magnesium cobalt boride Mg₂Co₅B₄ (space group #69) by r2SCAN+DMFT at 600 K with a fixed double counting → minimum of the magnetic-ion character at the VBM and at the CBM (DMFT, 0 if gapless or if the gap is set by a wide band) 0.00 %